Calculated properties

DFT (PBEsol) run on GePd₂Si (P2₁/m, #11) finished: unit cell volume = 121.7 Å³, number of atoms in the cell = 8